{"compound": "MgNb3Co8", "space_group": "P3m1", "method": "r²SCAN+SOC", "magnetic hardness parameter": 0.64, "upper bound on (BH)_max [kJ/m³]": 204, "spin magnetization [T]": 1.01}
{"compound": "Ni6Rh2Pt", "space_group": "C2/m", "method": "r²SCAN+SOC", "magnetic hardness parameter": 0.94, "upper bound on (BH)_max [kJ/m³]": 123, "spin magnetization [T]": 0.79}